When the Ti-Au-Al compound TiAu2Al [Fm-3m] (with the lattice vectors of ScAu2Al) is calculated with MS2, the computed Eg is 0.00 eV.
We ran DFT (r2SCAN) on Ag2MnF6 [P-3m1] and found that its density is 5.80 g/cm³ and its cohesive energy is 3.65 eV atom⁻¹.
In experiments on SiC (R3m), the band gap is 3.0 eV (15R, indirect). When 15R-carborundum is calculated with HSEsol, the computed Eg is 2.84 eV.
We ran PBEsol with the coupling to phonons on CaRh6Sb4 (calcium rhodium antimonide) [P-6m2] and found that its Sommerfeld coefficient is 15.75 mJ/(mol K²).